{"compound": "Sr2YO3", "space_group": "P-3m1", "system": "P3m1 order with 33% unlike pairs", "method": "SevenNet-l3i5 (machine-learned potential)", "energy relative to the P-3m1 order with 33% unlike pairs [meV/atom]": 0.000}